DFT results

- Sn2OF2 (P21/c): r2SCAN+U+rVV10 net magnetic moment 0.00 μB per formula unit
- Sc4V23CuGe24 (C2): r2SCAN total magnetic moment 0.29 μB per formula unit
- half-doped LSMO (SrLaMn2O6) (I4/mmm): r2SCAN net moment per formula unit 7.0 μB
- copper hydroxyfluoride (Cu(OH)F) (Pc): r2SCAN+rVV10 magnetic moment 0.00 μB/formula unit